cubic KLi₂P (Fm-3m, no. 225); PBEsol+D3; volume of the conventional unit cell: 277.4 Å³; number of formula units Z: 4
BaSrZrPbO6 (Pmmm); LDA; volume of the conventional unit cell (10 atoms): 145.1 Å³
tetragonal CTe₂ (P4₂/mnm, no. 136); r2SCAN+rVV10; volume of the conventional unit cell: 214.1 Å³; number of formula units Z: 2; volume per atom: 35.69 Å³
trigonal OS₃Si₂ (P-31m, no. 162); r2SCAN+rVV10; volume of the conventional unit cell (Z = 2): 251.9 Å³
KSnSb (P63mc); PET-OMAD-S (machine-learned potential); volume of the conventional unit cell: 213.4 Å³; number of formula units Z: 2
PbCl2F (I4/mmm); r2SCAN; volume of the conventional unit cell: 518.5 Å³; number of formula units Z: 4; volume per atom: 32.40 Å³
cubic O₄SiTi (F-43m, no. 216); r2SCAN; volume of the conventional unit cell: 493.3 Å³; number of atoms in the cell: 24
monoclinic Al₃Ga₂InTe₆ (Cm, no. 8); PET-OMat-S (machine-learned potential); volume of the conventional unit cell (Z = 2): 642.3 Å³
trigonal Hg₄MgTe₈Zn₃ (P3m1, no. 156); PET-MAD-S 1.6 (machine-learned potential); volume of the conventional unit cell: 521.1 Å³; number of formula units Z: 1; volume per atom: 32.57 Å³
AcScGe (I4/mmm); r2SCAN; volume of the conventional unit cell: 334.4 Å³; number of atoms in the cell: 12
monoclinic AsBi₂Rh₄Sb (Pm, no. 6); r2SCAN; volume of the conventional unit cell (8 atoms): 154.2 Å³
tetragonal Al₅AsP₂Sb₂ (I-4m2, no. 119); mBEEF; volume of the conventional unit cell: 484.0 Å³; number of formula units Z: 2